Within r²SCAN, ThCuSi [#194] is found to have a formation enthalpy of -0.68 eV atom⁻¹.
Within r2SCAN+D4, Lu2BiSbS6 [#146] is found to have a theoretical bandgap of 1.88 eV.
NaCrAs [#62] was studied in r2SCAN+rVV10, where its largest site-resolved magnetic moment equals 3.57 μB, its magnetisation μ0M equals 0.80 T, its absolute value of the spin polarization at EF equals 100 % and its min(E_non-FM) − EFM equals 132 meV per magnetic atom.
Within r²SCAN, CaLa2Bi2Te3 [#139] is found to have a volume of 33.2 Å^3/atom.
Li(NH3)Cl [#36] was studied in r2SCAN+rVV10, where its exfoliation energy per unit area equals 15.6 meV/Å².
Within r²SCAN, Yb2O2(CN2) [P-3m1] (remark: the magnetic order is undecided) is found to have a total magnetic moment per atom of 0.29 Bohr magnetons per atom.
AgAsOF4 [I-4] was studied in an independent-particle absorption spectrum (r2SCAN+rVV10, shifted to HSE06's gap), where its ion-clamped dielectric constant within the independent-particle approximation (IPA) equals 2.56, its Abbe coefficient equals 46.3, its polarization anisotropy of the absorption onset equals 0.52 eV and its theoretical absorption onset relative to the band gap equals 0.60 eV.
Zr2RuSi [#194] was studied in PBEsol (remark: without LO-TO splitting), where its ω_max(Γ) equals 393 cm-1.
Within PBE, TiVAl6 [P4/mmm] is found to have a B0 of 113 GPa.
An ultrathin sheet of ScInSe3 [#156] (2 layers thick) was studied in PET-OMat-S+D3(BJ) (machine-learned potential), where its cleavage energy equals 0.48 J/m^2.
GdThN2 [#166] was studied in r²SCAN, where its theoretical density equals 10.56 g/cm^3, its E_compound − E_competing phases equals 7 meV atom⁻¹, its cohesive energy (E_coh) equals 6.64 eV atom⁻¹ and its DOS(EF) equals 0.27 per eV per atom.
ThPtSb [#187] was studied in r²SCAN, where its total magnetic moment per atom equals 0.00 Bohr magnetons per atom.